According to EAM (force field), AlCu2Pt3 in Cmmm, orthorhombic (remark: doubtful: it relaxed to a cell whose proportions differ from the given one's by over 8%) has a cell volume (Z = 4) of 325.6 Å³ and a volume per atom of 13.57 Å³.